formula	symmetry	system	method	remark	cleavage energy E_cl [J m-2]
MgCdCl2Br2	Cm	sheet, 3 layers	PET-OMAD-S+D3(BJ) (machine-learned potential)	-	0.31
CuSnO2	Cm	atomically thin sheet, 1 ML	rev-vdW-DF2	-	0.38
rhombohedral graphite (C)	R-3m	atomically thin sheet, 3L	DFT-LDA	-	0.17
hexagonal GaTe	P63/mmc	sheet, 2 layers	DFT-LDA	-	0.15
Bi2Sb2Se3TeS2	Pm	atomically thin sheet, 1 ML	PBE+D3(BJ)	-	0.40
MoAsF	R3m	atomically thin sheet, 2L	DFT-LDA	-	0.17
PbSn3O4	P4mm	sheet, 1 layer	PBE+D3(BJ)	-	0.52
Hf3Se5S	P31m	atomically thin sheet, 1 ML	rev-vdW-DF2	-	0.30
Ta3NbS8	P-3m1	sheet, 2 layers	rVV10	-	0.48
BiSbTe3	P2/m	atomically thin sheet, 1 ML	PBE+D3(BJ)	doubtful: differences from other cells or methods may come from unequal k-meshes, smearings or other settings	0.45
MoPBr	P63mc	atomically thin sheet, 2L	PET-MAD-S 1.6+D3(BJ) (machine-learned potential)	-	0.58
Sn3PtSe8	C2/m	sheet, 1 layer	rev-vdW-DF2	-	0.31
WMoO6	Amm2	sheet, 1 layer	optB88-vdW	-	0.45
GeAsSe	Pnna	sheet, 2 layers	SevenNet-0+D3(BJ) (machine-learned potential)	-	0.35
SnPtS4	P2/m	sheet, 2 layers	PBE+D3(BJ)	-	0.44
GaInS2	R3m	atomically thin sheet, 1 ML	PBE+D3(BJ)	-	0.29
TiSSe	P63mc	sheet, 2 layers	PBE+D3(BJ)	-	0.50
Sn2MgO3	Cmme	atomically thin sheet, 2L	r²SCAN+D3(BJ)	-	0.33
In6TeSe2S3	Cm	atomically thin sheet, 1 ML	PBE+D3(BJ)	-	0.30
MgIn2Se4	R-3m	sheet, 1 layer	MACE-MPA-0+D3(BJ) (machine-learned potential)	-	0.28
AlCl3	C2/m	atomically thin sheet, 3L	PBE+D3(BJ)	-	0.19
TiHfS2Se2	Pm	atomically thin sheet, 2L	PBE+D3(BJ)	-	0.47
ZrSeTe	P3m1	atomically thin sheet, 3L	PBE+D3(BJ)	-	0.51
SnSSe	C2/m	atomically thin sheet, 2L	DFT-LDA	-	0.22
WSSe	R3m	sheet, 3 layers	PBE+D3(BJ)	-	0.65
BiSb3Te6	Pm	atomically thin sheet, 1 ML	PBE+D3(BJ)	-	0.46
SnZrS2Se2	Pm	atomically thin sheet, 2L	PBE+D3(BJ)	-	0.38
CdI2-type HfS2	-	atomically thin sheet, 2L	MACE-MPA-0+D3(BJ) (machine-learned potential)	-	0.36
alpha-GeSe	Pnma	sheet, 2 layers	rev-vdW-DF2	doubtful	0.48
orthorhombic GeS	-	atomically thin sheet, 1 ML	rev-vdW-DF2	-	0.51
BiSbSeTe2	R3m	atomically thin sheet, 1 ML	PBE+D3(BJ)	-	0.45
PtS2	P-3m1	atomically thin sheet, 2L	PBE+D3(BJ)	-	0.62